| Crystal | Symmetry | System | Functional | Result |
|---|---|---|---|---|
| CdNi2Si2 | I4/mmm | - | PET-OMat-S (machine-learned potential) | lowest Γ-point phonon frequency excluding acoustic modes (imaginary reported as negative) 70.44 cm^-1 |
| AuAl | P213 | - | r2SCAN meta-GGA | lowest Γ-point phonon frequency excluding acoustic modes (imaginary reported as negative) 46.12 cm^-1 |
| Pt6AuAs | Fm-3m | - | HISS | lowest Γ-point phonon frequency excluding acoustic modes (imaginary reported as negative) -134.2 cm^-1 |
| half-Heusler ZrNiGe | - | - | DFT (PBEsol) | lowest Γ-point phonon frequency excluding acoustic modes (imaginary reported as negative) 218.1 cm^-1; optical anisotropy Δn (n<sub>e</sub> − n<sub>o</sub>) 0.000 |
| orthorhombic ordered In<sub>0.25</sub>Al<sub>0.25</sub>Ga<sub>0.5</sub>As | Amm2 | - | DFT (PBEsol) | lowest Γ-point phonon frequency excluding acoustic modes (imaginary reported as negative) 43.98 cm^-1 |
| tetragonal TiIrRhCd | I-4m2 | constrained to the TiIrRhIn lattice | HSE12 | lowest Γ-point phonon frequency excluding acoustic modes (imaginary reported as negative) 136.2 cm^-1 |
| orthorhombic Cu<sub>2</sub>GeS<sub>2</sub>Se | Imm2 | under biaxial strain of +0.5% in the (001) plane | DFT (PBEsol) | lowest Γ-point phonon frequency excluding acoustic modes (imaginary reported as negative) 67.37 cm^-1 |
| tetragonal ordered ZnS<sub>0.5</sub>Se<sub>0.5</sub> | P-4m2 | - | DFT (PBEsol) | lowest Γ-point phonon frequency excluding acoustic modes (imaginary reported as negative) 61.07 cm^-1; average high-frequency dielectric constant 6.745; isotropically averaged refractive index n(λ → ∞) 2.597; optical anisotropy Δn (n<sub>e</sub> − n<sub>o</sub>) -0.008 |
| monoclinic ordered In<sub>0.5</sub>Ga<sub>0.25</sub>Al<sub>0.25</sub>Sb | Pm | - | r2SCAN meta-GGA | lowest Γ-point phonon frequency excluding acoustic modes (imaginary reported as negative) 33.38 cm^-1 |
| triclinic Cd<sub>2</sub>Mg<sub>3</sub>ZnSe<sub>6</sub> | P1 | - | HSE06 hybrid DFT | lowest Γ-point phonon frequency excluding acoustic modes (imaginary reported as negative) 45.37 cm^-1 |
| hexagonal V<sub>2</sub>PdN | P6<sub>3</sub>/mmc | - | DFT (PBEsol) | lowest Γ-point phonon frequency excluding acoustic modes (imaginary reported as negative) 75.26 cm^-1; basal-plane resistivity due to electron-phonon scattering at 300 K 16.21 micro-ohm cm; ρ<sub>ph</sub>(300 K) along c 19.71 micro-ohm cm; electron-phonon mass enhancement parameter λ 0.378; electron mean free path (EMFP) at 300 K 5.742 nm |
| Li2CoSnS4 | I-42m | - | r2SCAN meta-GGA | lowest Γ-point phonon frequency excluding acoustic modes (imaginary reported as negative) 108.2 cm^-1 |